DFT results

double perovskite Ba2YSbO6 by the RPA on the bulk modulus (on r2SCAN's orbitals) → B_0 (RPA) 147 GPa
ZrCoP (#62) by the RPA on the bulk modulus (on r2SCAN's orbitals) → B_0 (RPA) 209 GPa